DFT results

crystal & space group & functional & result \\
\hline
AsBaS$_4$Tl & P2$_1$/m, No. 11 & r2SCAN+rVV10 & per-axis rms displacement of Tl atoms from equilibrium at 0 K 0.049 angstrom; per-axis rms displacement of Ba atoms from equilibrium at 0 K 0.043 angstrom; per-axis rms displacement of As atoms from equilibrium at 0 K 0.044 angstrom; per-axis rms displacement of S atoms from equilibrium at 0 K 0.061 angstrom \\
AsGePSi & P3m1, No. 156 & r2SCAN+rVV10 & per-axis rms displacement of Ge atoms from equilibrium at 0 K 0.042 angstrom; per-axis rms displacement of Si atoms from equilibrium at 0 K 0.050 angstrom; per-axis rms displacement of As atoms from equilibrium at 0 K 0.043 angstrom; per-axis rms displacement of P atoms from equilibrium at 0 K 0.051 angstrom \\
Cu$_2$O$_5$Tm$_2$ & Pna2$_1$, No. 33 & r²SCAN & per-axis rms displacement of Tm atoms from equilibrium at 0 K 0.030 angstrom; per-axis rms displacement of Cu atoms from equilibrium at 0 K 0.041 angstrom; per-axis rms displacement of O atoms from equilibrium at 0 K 0.054 angstrom \\
Ca$_2$CdP$_2$ & Cmc2$_1$, No. 36 & r²SCAN & per-axis rms displacement of Ca atoms from equilibrium at 0 K 0.054 angstrom; per-axis rms displacement of Cd atoms from equilibrium at 0 K 0.041 angstrom; per-axis rms displacement of P atoms from equilibrium at 0 K 0.053 angstrom \\
K$_2$MnO$_4$ & Pnma, No. 62 & r2SCAN+U & per-axis rms displacement of K atoms from equilibrium at 0 K 0.064 angstrom; per-axis rms displacement of Mn atoms from equilibrium at 0 K 0.045 angstrom; per-axis rms displacement of O atoms from equilibrium at 0 K 0.077 angstrom \\
C$_3$Ti$_2$Zr$_2$ & C2/m, No. 12 & r²SCAN & per-axis rms displacement of Zr atoms from equilibrium at 0 K 0.031 angstrom; per-axis rms displacement of Ti atoms from equilibrium at 0 K 0.037 angstrom; per-axis rms displacement of C atoms from equilibrium at 0 K 0.052 angstrom \\
Sr2ZnZrS5 & Cmc21 & r²SCAN & per-axis rms displacement of Sr atoms from equilibrium at 0 K 0.046 angstrom; per-axis rms displacement of Zn atoms from equilibrium at 0 K 0.051 angstrom; per-axis rms displacement of Zr atoms from equilibrium at 0 K 0.041 angstrom; per-axis rms displacement of S atoms from equilibrium at 0 K 0.052 angstrom \\
CoSn & P6/mmm & r²SCAN & per-axis rms displacement of Co atoms from equilibrium at 0 K 0.042 angstrom; per-axis rms displacement of Sn atoms from equilibrium at 0 K 0.036 angstrom \\
Bi$_2$ErIO$_4$ & P4/mmm, No. 123 & r²SCAN & per-axis rms displacement of Er atoms from equilibrium at 0 K 0.032 angstrom; per-axis rms displacement of Bi atoms from equilibrium at 0 K 0.030 angstrom; per-axis rms displacement of O atoms from equilibrium at 0 K 0.056 angstrom; per-axis rms displacement of I atoms from equilibrium at 0 K 0.044 angstrom \\
S$_2$Si & Pna2$_1$, No. 33 & r²SCAN & per-axis rms displacement of Si atoms from equilibrium at 0 K 0.049 angstrom; per-axis rms displacement of S atoms from equilibrium at 0 K 0.056 angstrom \\
FeBAs2O6 & C2/c & r2SCAN+U+rVV10 & per-axis rms displacement of Fe atoms from equilibrium at 0 K 0.045 angstrom; per-axis rms displacement of B atoms from equilibrium at 0 K 0.055 angstrom; per-axis rms displacement of As atoms from equilibrium at 0 K 0.043 angstrom; per-axis rms displacement of O atoms from equilibrium at 0 K 0.060 angstrom \\
CaO$_6$P$_2$Rb$_2$ & R-3m, No. 166 & r²SCAN & per-axis rms displacement of Rb atoms from equilibrium at 0 K 0.050 angstrom; per-axis rms displacement of Ca atoms from equilibrium at 0 K 0.046 angstrom; per-axis rms displacement of P atoms from equilibrium at 0 K 0.042 angstrom; per-axis rms displacement of O atoms from equilibrium at 0 K 0.065 angstrom \\